Simulation summary

formula  space group  system  functional  remark  result
I-42d CuAlS2(110) on Fd-3m C(110)  -  -  r2SCAN+rVV10  -  d_min (film–substrate) 1.86 Å
Ba1 O6 Pb1 Ru1 Sr1  No. 216  -  HSE12s  not the ground state  computed bandgap energy 0.00 eV
Cs1 F6 Rb1 Te1  No. 143  neutral fluorine-site vacancy (VF) (4-fold site), 27 atoms per supercell, pure elements as reference  HSE06  -  E_form 4.01 eV
Cu2 Sn1 Y5  No. 140  -  r²SCAN  -  heat of formation -0.39 eV/atom
Ac3 La1 Rb4 S8  No. 166  -  r2SCAN+rVV10  -  splitting of the top two valence bands 0.00 eV
O4 Ti1 V2  No. 227  -  PBE0  -  heat of formation -2.88 eV/atom
Ru4 Ta1 Ti5  No. 123  -  r²SCAN  -  L* value 81; color coordinate a* 0.00; b* -1; C* (CIELAB color) 1
tetragonal MoSi2(001)/tetragonal TiAl3(001) interface  -  -  r2SCAN+rVV10  -  W_sep 3.63 J m⁻²; d_min (film–substrate) 2.37 Å; contact potential difference V_CPD 0.28 eV
Cr1 Mo3 W6  No. 11  -  r²SCAN  -  heat of formation 0.05 eV/atom
Ca2 Cr5 La8 O30 Ti5  No. 2  -  r2SCAN+U shifted to the HSE06 gap  -  RI at 589 nm (27° from the c axis) 1.74; refractive index at 589 nm in a direction 37° from the a axis 1.87; n (λ = 589 nm, E at 18° to b) 1.96
LiIn2S3Br  R-3m  -  r²SCAN  -  mh (∥ ab) 3.1 m_e; hole effective mass along [001] 1.3 m_e
Mn3 Nd1 O12 V4  No. 148  -  HSE06  4f levels left out  computed bandgap energy 1.60 eV
FeC6O2N6H8  No. 12  -  r2SCAN+rVV10 shifted to the HSE06 gap  -  RI (long-wavelength limit) 1.65; high-frequency dielectric constant 2.72; n(589 nm) 1.67; zero-frequency electronic birefringence Δn(0) 0.402; optical anisotropy Δn (589 nm) 0.430; reciprocal dispersive power 42
EuAl2Ge2  P-3m1  -  r²SCAN  -  elastic tensor component C11 133 GPa; elastic tensor component C12 39.4 GPa; elastic tensor component C13 31.9 GPa; elastic tensor component C33 102 GPa; elastic tensor component C44 44.4 GPa; elastic tensor component C14 11.4 GPa
Al1 Ga2 Hf3 Ni1 Rh2  No. 38  -  r²SCAN  -  electron occupation of the 5d subshell per hafnium atom 2.9; DOS-weighted average of E − EF over occupied Hf 5d states -2.68 eV; electron occupation of the 3d subshell per nickel atom 8.9; DOS-weighted average of E − EF over occupied Ni 3d states -2.13 eV; electron occupation of the 4d subshell per rhodium atom 8.3; DOS-weighted average of E − EF over occupied Rh 4d states -3.15 eV
B-tantala  -  antimony substituting for tantalum (SbTa)  r2SCAN with HSE06 band edges  -  transition level ε(+1/0) measured from the VBM 0.82 eV; donor ionization energy (+1/0) 3.87 eV; transition level ε(0/−2) measured from the VBM 3.81 eV; transition level ε(0/−2) measured down from the CBM 0.88 eV
Ag3 Zn8  No. 12  -  r²SCAN  -  interband contribution to ε2 at 0.5 eV 55; interband contribution to ε2 at 0.75 eV 55; interband contribution to ε2 at 1 eV 55; interband contribution to ε2 at 1.25 eV 40; interband contribution to ε2 at 1.5 eV 30; interband contribution to ε2 at 2 eV 21
Au1 Fe2 Pd6  No. 12  -  r²SCAN  -  magnitude of the Fe spin magnetic moment with spin-orbit coupling 3.53 μB; magnitude of the Pd spin magnetic moment with spin-orbit coupling 0.26 μB; total ms (with SOC) 8.41 μB per formula unit
Ce3 Cu4 Si4  No. 71  -  r²SCAN  the magnetic order is undecided  magnetic moment per atom 0.00 μB/atom
Al1 Ba3 P3  No. 62  -  r2SCAN+rVV10  -  first-order pressure coefficient of the electronic gap -65.0 meV/GPa; computed derivative of the band gap with respect to ln V 2.45 eV; computed rate of change of the minimum vertical gap with the natural logarithm of volume 2.18 eV; bulk modulus (K) 37.7 GPa
rubidium tetracyanoplatinate(II)  No. 74  hydrogen interstitial (H_{i}), in the growth environment that most promotes this defect  r2SCAN with HSE06 band edges  -  E_form at the VBM (q = +1) -0.55 eV; E_form at the VBM (q = 0) 1.59 eV; E_form at the VBM (q = -1) 4.56 eV
Ba1 O8 Sc1 V2  No. 164  -  HSE06  -  size of the largest magnetic moment inside any oxygen atomic sphere 0.17 μB
C14H11F2N3S  No. 2  -  r2SCAN+rVV10  -  electron effective mass mn* (density of states) 7.2 m_e; effective density of states in the conduction band at 300 K 4.8e+20 per cm³; energy separation between the two lowest conduction bands 0.19 eV; hole effective mass mp* 34 m_e; density of states effective mass of holes 14 m_e; NV (300 K) 1.4e+21 per cm³
LaYPd4Ga2  P-6m2  -  r²SCAN  -  reflectance trough wavelength 520 nm; R_min at the reflectivity dip 32 %